compound & symmetry & case & theory & remark & result & expt. \\
\hline
Co2Fe3Sn(PO4)6 & P1 & 119Sn Mössbauer spectrum & r2SCAN meta-GGA & - & Sn isomer shift δ (vs. CaSnO3 or SnO2) -0.24 mm/s; quadrupolar splitting for Sn -0.14 mm/s; principal EFG component V_zz at the Sn site 1.56 ×10²¹ V/m²; quadrupole asymmetry parameter for tin 0.62 & - \\
Fr2TlScCl6 & Fm-3m, no. 225 & - & PET-MAD-S 1.6+D3(BJ) (machine-learned potential) & - & lowest zone-center optical phonon frequency (negative if imaginary) 12.70 cm^-1 & - \\
La6As5F & C2/m, no. 12 & - & r2SCAN+rVV10 & - & unscreened Drude plasma frequency ħω_p 3.22 eV; lowest plasmon energy ħω_pl 1.16 eV; energy width of the transparent range above the plasmon 0.00 eV; solar energy absorption of an opaque layer 66 %; light transmittance τ_v of a 10 nm layer 50 %; width of the hyperbolic region 0.00 eV & - \\
Ni3AgN & Pm-3m & -3% biaxial strain in the (001) plane & r2SCAN meta-GGA & - & magnetic moment per atom 0.22 μB per atom & - \\
h-BN & P63/mmc & neutral N vacancy, N-rich & r2SCAN+rVV10 & - & unrelaxed formation energy E_f 8.44 eV; Δμ_tot 1 μB & - \\
Ta2Ru & I4/mcm & - & GGA-PBEsol & - & volume per atom 16.9 Å3/atom & - \\
CuNb2CS2 & P3m1 & - & r2SCAN meta-GGA & - & ρ_calc 6.14 g/cm³; energy relative to competing phases 35 meV per atom; cohesive energy per atom 5.88 eV/atom; total density of states (TDOS) at E_F 0.25 per eV per atom & - \\
HgZnS2 & Pna21, no. 33 & - & r2SCAN meta-GGA & - & average on-site force constant of Hg 69 N/m; average on-site force constant of Zn 105 N/m; average on-site force constant of S 132 N/m & - \\
ScLaPt2Al2 & P-3m1 & - & MACE-MPA-0 (machine-learned potential) & - & lowest zone-center optical phonon frequency (negative if imaginary) 63.48 cm^-1 & - \\
CoRh4Ga3 & Pmmm, no. 47 & - & r2SCAN + spin-orbit coupling & - & orbital magnetic moment of cobalt with spins along c 0.111 μB; orbital moment μ_L of Co for spins parallel to the a axis 0.108 μB & - \\
TbOsB4 & Pbam, no. 55 & - & r2SCAN meta-GGA & - & electron occupation of the 5d subshell per terbium atom 2.1; centroid of the occupied Tb 5d PDOS (E_F = 0) -4.54 eV; electron occupation of the 5d subshell per osmium atom 6.7; centroid of the occupied Os 5d PDOS (E_F = 0) -3.70 eV; electron occupation of the 2p subshell per boron atom 2.5; centroid of the occupied B 2p PDOS (E_F = 0) -5.13 eV & - \\
K2NaTlF6 & Fm-3m & holes & r2SCAN + spin-orbit coupling & The holes are so heavy that they may hop rather than move in bands, which the calculation assumes & Seebeck coefficient at 300 K and a carrier concentration of 1e+18 cm⁻³ 880 uV/K; Seebeck coefficient at 300 K and a carrier concentration of 1e+19 cm⁻³ 682 uV/K; Seebeck coefficient at 300 K and a carrier concentration of 1e+20 cm⁻³ 484 uV/K; Seebeck coefficient at 300 K and a carrier concentration of 1e+21 cm⁻³ 286 uV/K & - \\
SrCl2 & Pnnm, no. 58 & - & GW (G0W0@PBE) & - & calculated band gap E_g 8.00 eV & SrCl2 (Fm-3m): band gap = 7.5 eV \\
KTe2O6 & C2/m, no. 12 & - & r2SCAN meta-GGA & - & density of states effective mass for electrons 1.2 m_e; effective density of states at the conduction band edge at 300 K 3.4e+19 cm^-3; energy offset of the second conduction band from the first 0.69 eV; effective hole mass 5.5 m_e; DOS effective mass m*_DOS (holes) 6.7 m_e; VB effective density of states at 300 K 4.4e+20 cm^-3 & - \\
Ag6Zn5Sn & P2/m, no. 10 & - & r2SCAN meta-GGA & - & reflectance at 450 nm 71 %; reflectance at 550 nm 74 %; reflectance at 633 nm 78 %; reflectance at 650 nm 78 % & - \\
MgMnV(PO4)2F2 & P-1 & - & r2SCAN+U & - & √⟨u²⟩ per Cartesian component for Mg at 298 K 0.082 Å; √⟨u²⟩ per Cartesian component for Mn at 298 K 0.091 Å; √⟨u²⟩ per Cartesian component for V at 298 K 0.070 Å; √⟨u²⟩ per Cartesian component for P at 298 K 0.068 Å; √⟨u²⟩ per Cartesian component for O at 298 K 0.096 Å; √⟨u²⟩ per Cartesian component for F at 298 K 0.095 Å & - \\
Mo2Rh3Pt3 & P-6m2, no. 187 & - & r2SCAN meta-GGA & - & (ρλ)_max (worst transport axis) 11.5 ×10⁻¹⁶ Ω m² & - \\
BaEu(CN2)Br2 & Cm, no. 8 & - & r2SCAN shifted to the HSE06 gap & - & refractive index at 589 nm for light polarized along b 1.79; n(589 nm) at 21° from c 1.79; index of refraction at 589 nm along a principal axis tilted 14° from a 2.00 & - \\
P-3m1 CaCd2Sb2(0001) on P63/mmc GaS(0001) & - & - & r2SCAN+rVV10 & - & W_sep 0.272 J/m^2; shortest nearest-neighbour distance across the interface 3.08 Å; interfacial dipole energy 0.261 eV & - \\
Sr2Cu6ZnAl & C2/m, no. 12 & - & r2SCAN meta-GGA & - & interband part of Im ε(ω) at a photon energy of 0.5 eV 100; interband part of Im ε(ω) at a photon energy of 0.75 eV 59; interband part of Im ε(ω) at a photon energy of 1 eV 40; interband part of Im ε(ω) at a photon energy of 1.25 eV 28; interband part of Im ε(ω) at a photon energy of 1.5 eV 18; interband part of Im ε(ω) at a photon energy of 2 eV 10 & - \\
Ca2Si5N8 & Cc, no. 9 & - & r2SCAN shifted to the HSE06 gap & - & static index of refraction (electronic only) 1.97; high-frequency dielectric constant ε_∞ 3.87; n(589 nm) 2.00; birefringence Δn at long wavelengths 0.007; Δn(589 nm) 0.007; Abbe number 41 & - \\
C18H16B2F8N4 & P-1, no. 2 & - & r2SCAN+rVV10 & - & energy above hull (E_hull) 208 meV per atom; cohesive energy per atom 5.15 eV/atom; ρ_calc 1.71 g/cm³ & - \\
K2BeF4 & Pnma & - & r2SCAN meta-GGA & - & highest polar longitudinal optical phonon frequency 907 cm^-1 & - \\
Ga6AlN2As5 & Cm, no. 8 & - & GFN1-xTB (tight binding) & - & volume per atom 20.0 Å3/atom & - \\
BaAl2S4 & Cccm, no. 66 & temp. 300 K & r2SCAN+rVV10 & - & upper cut-off frequency enclosing 50% of the integrated spectral thermal conductivity κ(ω) for 100 nm grains 107 cm^-1; upper cut-off frequency enclosing 90% of the integrated spectral thermal conductivity κ(ω) for 100 nm grains 272 cm^-1 & - \\
beta-Sr2SiO4 & P21/c & - & r2SCAN meta-GGA & - & ρ_calc 4.54 g/cm³; energy relative to competing phases -59 meV per atom; cohesive energy per atom 6.10 eV/atom & Sr2SiO4 (phase not stated): density = 4.5 g/cm³ \\
AgBS2 & C2/m, no. 12 & cell parameters taken from AgBSe2 & PET-MAD-S 1.6 (machine-learned potential) & - & lowest zone-center optical phonon frequency (negative if imaginary) 62.29 cm^-1 & - \\
Li3SrCrN3 & R-3 & - & r2SCAN meta-GGA & - & energy above hull (E_hull) 12 meV per atom; cohesive energy per atom 3.87 eV/atom; ρ_calc 3.64 g/cm³ & - \\
Li2MgCd4SiTe8 & I-4m2 & - & r2SCAN+rVV10 & - & magnetic moment per atom 0.00 μB per atom & - \\
V7Fe6 & R-3m, no. 166 & - & r2SCAN meta-GGA & - & elastic shear modulus 96.2 GPa; E-modulus 245 GPa; negative ratio of transverse to axial strain 0.28; ρ_calc 7.17 g/cm³; hydrostatic bulk modulus 181 GPa; elastic anisotropy index Aᵁ 0.29 & - \\
LaFeN2 & P3121 & (10-10) surface, ending in N over La, from the bulk band edges & HSE06 hybrid DFT & - & surface electron affinity (EA) 1.64 eV & - \\
UAsSe & I4/mmm, no. 139 & - & r2SCAN meta-GGA & - & heat of formation -1.33 eV/atom & - \\